1. U2OsC2 (I4/mmm): DFT-r2SCAN Fermi-level DOS projected onto U 6d orbitals (per eV per U atom) 0.19, Fermi-level DOS projected onto U 5f orbitals (per eV per U atom) 0.63, Fermi-level DOS projected onto Os 5d orbitals (per eV per Os atom) 0.17, Fermi-level DOS projected onto C 2p orbitals (per eV per C atom) 0.044
2. LaPdBi (F-43m): DFT-HSE06 formation energy per atom -1.22 eV per atom
3. SbAsP₂ (R3m, rhombohedral): r2SCAN+rVV10 energy width ΔE of the hyperbolic window 0.00 eV, ⟨ε2^inter⟩ (800–2500 nm) 17
4. RhPTe (Pca21): DFT-r2SCAN rhodium electric field gradient (Vzz) -4.17 ×10²¹ V/m², EFG asymmetry (Rh) 0.30, phosphorus electric field gradient (Vzz) 8.12 ×10²¹ V/m², EFG asymmetry (P) 0.13, tellurium electric field gradient (Vzz) 21.5 ×10²¹ V/m², EFG asymmetry (Te) 0.11